{"compound": "Rb₂BaPuO₅", "space_group": "No. 71", "method": "r2SCAN", "distance to the next valence band of its spin [eV]": 0.83}
{"compound": "CeMg₂Si₂", "space_group": "No. 123", "method": "r2SCAN", "plasma frequency [eV]": 1.50, "rms Fermi velocity [×10⁵ m/s]": 1.85, "resistivity times mean free path [×10⁻¹⁶ Ω m²]": 51.5, "lowest plasma frequency [eV]": 1.33, "highest plasma frequency [eV]": 1.58, "resistivity times mean free path along best axis [×10⁻¹⁶ Ω m²]": 44.3}
{"compound": "Bi2TeSe2", "space_group": "R3m", "system": "electrons", "method": "r²SCAN + spin-orbit coupling", "remark": "The undoped crystal's own electrons and holes change the coefficient by 10 μV/K or more up to 10¹⁸ per cm³ at 300 K, up to 10¹⁹ at 600 K and up to 10²⁰ at 900 K, and the second set's often at heavier doping and lower temperature too. Those values hang on the gap, and on giving electrons and holes the same relaxation time. r2SCAN usually makes a gap too narrow. HSE06 gives these bands a gap of 0.05 eV", "highest power factor over relaxation time (with a coefficient of at least 100 microvolt per K, 300 K) [×10¹⁰ W/(m K² s)]": 1.5, "highest power factor over relaxation time (with a coefficient of at least 100 microvolt per K, 600 K) [×10¹⁰ W/(m K² s)]": 7.5, "highest power factor over relaxation time (with a coefficient of at least 100 microvolt per K, 900 K) [×10¹⁰ W/(m K² s)]": 14}
{"compound": "BaUCl₆", "space_group": "No. 148", "method": "r²SCAN+U", "energy above hull [meV/atom]": 34, "density [g/cm³]": 3.59}
{"compound": "Pt3Au2", "space_group": "P-3m1", "system": "+1% biaxial strain in the (11-20) plane", "method": "PBEsol", "lowest optical phonon at the zone centre (negative if imaginary) [cm⁻¹]": 23.46}
{"compound": "K2TeCl5", "space_group": "Cmcm", "method": "r²SCAN+rVV10", "interband ε2 (3 eV)": 0.02, "interband ε2 (5 eV)": 1.5}
{"compound": "ordered ZrSe₀.₇₅Te₁.₂₅", "space_group": "No. 6", "system": "ultrathin sheet, 2L", "method": "rVV10", "cleavage energy [J/m2]": 0.43}
{"compound": "Ti₂IrRhCo₂Al₂", "space_group": "No. 115", "system": "neutral aluminum antisite on the cobalt site (site 1 of 2), 32-atom host supercell", "method": "HSE03", "density of states within about 0.4 eV of the Fermi level [states/eV per atom]": 0.261, "spin polarisation near the Fermi level [%]": 92.32, "net spin moment of the cell [μB]": 8, "largest spin moment on one atom [μB]": 1.641}
{"compound": "YF3", "space_group": "Pnma", "system": "B migration by the interstitial mechanism, orthorhombic, charge +3", "method": "r2SCAN", "migration barrier (along [0 1 0]) [eV]": 1.24, "upper bound on the migration barrier (in all three dimensions) [eV]": 1.62}
{"compound": "Li₂ScTiS₄", "space_group": "No. 10", "method": "r2SCAN", "plasma frequency [eV]": 1.02, "rms Fermi velocity [×10⁵ m/s]": 2.22, "resistivity times mean free path [×10⁻¹⁶ Ω m²]": 113, "lowest plasma frequency [eV]": 0.58, "highest plasma frequency [eV]": 1.20, "resistivity times mean free path along best axis [×10⁻¹⁶ Ω m²]": 77.3}
{"compound": "Ge3SnSe2Te2", "space_group": "P4mm", "system": "-1.6% uniaxial strain along [110]", "method": "HSE06", "computed smallest direct gap [eV]": 0.555, "energy relative to the unstrained cell [meV/atom]": 3.338, "uniaxial stress, positive in tension [GPa]": -2.526}
{"compound": "CdGa4Bi4Se", "space_group": "R3m", "system": "on the lattice of CdGa4Sb4Se", "method": "r2SCAN", "mean distance to the nearest neighbour [Å]": 2.610, "mean distance from the Bi site to its 4 nearest neighbours [Å]": 2.671}
{"compound": "PrNiGa", "space_group": "Pnma", "method": "r2SCAN", "elastic constant (C11) [GPa]": 145, "elastic constant (C12) [GPa]": 43.7, "elastic constant (C13) [GPa]": 73.2, "elastic constant (C22) [GPa]": 137, "elastic constant (C23) [GPa]": 57.6, "elastic constant (C33) [GPa]": 114}
{"compound": "RaLa₂Br₈", "space_group": "No. 12", "method": "r²SCAN+rVV10", "electron density of states mass [m_e]": 45, "effective density of conduction states at 300 K [per cm³]": 7.7e+21, "distance to the next conduction band [eV]": 0.00, "hole mass [m_e]": 2.4, "hole density of states mass [m_e]": 4.9, "effective density of valence states at 300 K [per cm³]": 2.7e+20}
{"compound": "Bi(AsF₆)F₂", "space_group": "No. 11", "method": "r²SCAN+rVV10", "distance to the next valence band [eV]": 0.65}
{"compound": "MgTe(010)", "space_group": "No. 59", "system": "21.0-Å-thick slab", "method": "LAK", "surface electron affinity [eV]": 2.88}